Simulation summary

r2SCAN gives TiNb (Pm-3m) a net moment per formula unit of 0.00 μB.
r2SCAN gives Ti$_3$O$_4$ (Pnma) a net moment per formula unit of 0.00 μB.
r2SCAN predicts that Th4Pa3Re3 (P63mc) has a net moment of 0.00 μB/formula unit.
PBEsol gives DyNi₂Pb (Fm3̄m, No. 225) (remark: another spin order may be lower) a total magnetic moment of 5.02 μB per formula unit.
r²SCANh gives Ti$_2$AlC MAX phase (P6$_3$/mmc) a magnetic moment of 0.22 μB per formula unit.
r2SCAN gives ilmenite-type MnTiO$_3$ a total magnetic moment per formula unit of 0.00 μB.
r²SCAN+rVV10 predicts that orthorhombic V$_2$O$_5$ (Pmmn) has a total magnetic moment of 0.00 μB per formula unit.
r²SCAN+rVV10 predicts that CsRe$_2$P$_2$ (I4/mmm) (remark: the magnetic order is undecided) has a total magnetic moment of 0.53 μB per formula unit.
r²SCAN+rVV10 predicts that Bi$_2$CuMnSe$_5$ (Cmc2$_1$) has a total magnetization per formula unit of 4.00 μB.
r²SCAN+rVV10 gives SbI$_3$ (R3c) a total magnetic moment per formula unit of 0.00 μB.
r²SCAN+U predicts that Li$_2$VIO$_7$ (P1) has a magnetic moment per formula unit of 0.00 μB.
WC predicts that L12 Fe$_3$Ge has a net magnetic moment of 6.42 μB/formula unit.
r2SCAN predicts that CoGaSn (R$\bar{3}$m) has a net magnetic moment of 0.00 μB/formula unit.
r²SCAN+rVV10 gives Y4CO (P2/m) a total magnetic moment per formula unit of 0.00 μB.
r2SCAN gives BaYCuS$_3$ (Cmcm) a total spin moment of 0.00 μB per formula unit.
PBEsol predicts that LiGaTiGeO$_6$ (R3) has a total magnetic moment of 0.00 μB per formula unit.
r2SCAN gives NaSr$_7$Ir$_4$Nb$_4$O$_{24}$ (R3) (remark: the magnetic order is undecided) a total spin moment of 0.97 μB/formula unit.
r2SCAN gives Mg$_{30}$Zn$_8$ZrO$_{40}$ (P3) a total magnetic moment of 0.00 μB/formula unit.
r2SCAN predicts that Ti2MoIn (P4/mmm) has a net moment per formula unit of 0.00 μB.
r2SCAN predicts that Mo$_6$C$_2$H (P$\bar{3}$1m) has a net moment of 0.00 μB/formula unit.
HSE06+D3 gives AgIn$_3$As$_2$Te$_2$ (C2) a magnetic moment per formula unit of 0.00 μB.
r2SCAN gives Th$_2$SbTe (P4/mmm) a magnetic moment of 0.00 μB/formula unit.
r²SCAN+rVV10 gives WRh$_3$As$_5$ (C2/m) a magnetic moment of 0.00 μB per formula unit.
r2SCAN predicts that Fe$_{14}$AlGe (Cmmm) has a magnetic moment of 35.90 μB per formula unit.
B3LYP predicts that Zr2SnO6 (P-31m) has a total magnetic moment per formula unit of 0.00 μB.
r2SCAN gives osarsite (OsAsS) (P2$_1$/c) a total magnetization per formula unit of 0.00 μB.
BEEF-vdW gives Fe6Co (I4/mmm) a total magnetic moment of 15.88 μB per formula unit.
r2SCAN predicts that HgCd$_4$S$_5$ (I$\bar{4}$m2) has a magnetic moment of 0.00 μB per formula unit.
r²SCAN+rVV10 predicts that Cs₃TbF₆ (Fm3̄m, No. 225) (remark: 4f moments left out) has a total magnetic moment per formula unit of 0.00 μB.
HSE06 gives CuZnGaSe3 (Cm) a net magnetic moment of 0.00 μB per formula unit.
r2SCAN gives Ba8Sr7Eu(O2)16 (P1) (remark: the magnetic order is undecided) a net magnetic moment of 7.00 μB per formula unit.
r2SCAN gives MnSe (Pmc2$_1$) a net magnetic moment of 0.00 μB per formula unit.